DFT results

Calculations on Nb2ZrHfGe2 (space group I4mm, no. 107) with r²SCAN yield a cell volume of 221.1 Å³ and a number of atoms in the cell of 12. With r²SCAN+rVV10, we obtain for sulphotsumoite (Bi3Te2S) a cell volume of 387.8 Å³ and a number of formula units Z of 2. Calculations on Ir2RhTe3Cl3 (space group Cmc2_1, no. 36) with r²SCAN+D4 yield a cell volume (Z = 4) of 857.2 Å³ and a volume per atom of 23.81 Å³. With r²SCAN, we obtain for Hf2Mo2C3 (space group R3m, no. 160) a cell volume (hexagonal axes) of 266.4 Å³ and a number of formula units Z of 3. With MACE-MPA-0 (machine-learned potential), we obtain for AuAg9InSb (space group Pm) a cell volume of 227.9 Å³, a number of atoms in the cell of 12 and a volume per atom of 18.99 Å³. Calculations on Mg3Se2Te (space group P-3m1, no. 164) with PBE yield a cell volume (6 atoms) of 136.4 Å³ and a volume per atom of 22.74 Å³. With PBEsol, we obtain for V3HfSi2C2 (space group P3m1, no. 156) a cell volume (Z = 1) of 96.01 Å³. With rVV10, we obtain for NiLa (space group Cmcm, no. 63) a cell volume (Z = 4) of 187.8 Å³. With HSE06+D3, we obtain for bismuth sulfoiodide (BiSI) (space group P2_1/m, no. 11) a cell volume (6 atoms) of 213.1 Å³. With PBE+D3(BJ), we obtain for In4TeSe2S (space group P3m1, no. 156) a cell volume of 240.7 Å³, a number of formula units Z of 1 and a volume per atom of 30.09 Å³. Calculations on GaScN2 (space group Imma, no. 74) with PBEsol yield a cell volume of 332.6 Å³ and a number of formula units Z of 8. Calculations on GaSc2C (space group R3m, no. 160) with LDA yield a cell volume (hexagonal axes, 12 atoms) of 194.0 Å³ and a volume per atom of 16.17 Å³. Calculations on FeTl3Cl5 (space group I4/mcm, no. 140) with r²SCAN yield a cell volume (36 atoms) of 1023 Å³. With r²SCAN, we obtain for ScBC (space group P6_3/mmc, no. 194) a cell volume of 53.58 Å³, a number of atoms in the cell of 6 and a volume per atom of 8.930 Å³. With r²SCAN, we obtain for V-phase Ni4Ti4Si7 a cell volume (60 atoms) of 767.4 Å³. Calculations on VMo8 (space group I4/mmm) with r²SCAN+SOC yield a cell volume of 276.5 Å³ and a number of atoms in the cell of 18. With MACE-MPA-0 (machine-learned potential), we obtain for Al6IrSi2 (space group P-62m, no. 189) a cell volume (Z = 1) of 145.0 Å³. Calculations on AlV3 (space group P4/mmm, no. 123) with r²SCAN yield a cell volume (Z = 1) of 56.72 Å³ and a volume per atom of 14.18 Å³. Calculations on Sn2Pb4S2Te3Se (space group Cm, no. 8) with SevenNet-l3i5 (machine-learned potential) yield a cell volume of 739.7 Å³ and a number of atoms in the cell of 24. With PBEsol, we obtain for Cs2Cd2AsBi (space group P4mm, no. 99) a cell volume (Z = 1) of 203.6 Å³. With PET-MAD-S 1.6 (machine-learned potential), we obtain for RuZrTa6 (space group I4/mmm, no. 139) a cell volume (16 atoms) of 284.4 Å³ and a volume per atom of 17.77 Å³. With r²SCAN, we obtain for Ba2TcO5H2 (space group P2/m, no. 10) a cell volume (Z = 1) of 134.2 Å³. Calculations on InPdSr (space group Pnma, no. 62) with PBEsol yield a cell volume of 288.9 Å³ and a number of atoms in the cell of 12. Calculations on Ta3V4Sn3C5 (space group R3m) with r²SCAN yield a cell volume (hexagonal axes) of 599.0 Å³, a number of formula units Z of 3 and a volume per atom of 13.31 Å³.